| crystal | symmetry | functional | result |
|---|---|---|---|
| WMo | Cmmm | DFT-r2SCAN | unit-cell volume (4 atoms) 63.38 Å³ |
| Mg27Te16Se7S4 | F-43m | r2SCAN+rVV10 | volume of the conventional unit cell 5020 Å³; number of formula units Z 4 |